Calculated properties

Within r²SCAN+rVV10 shifted to the HSE06 gap, CaHgGa2Br8 (space group No. 148) is found to have a long-wavelength refractive index of 1.92, an electronic dielectric constant of 3.70, a RI at 589 nm of 1.98, an optical anisotropy Δn in the long-wavelength limit of 0.028, a double refraction for 589 nm light of 0.034 and a V_d of 21.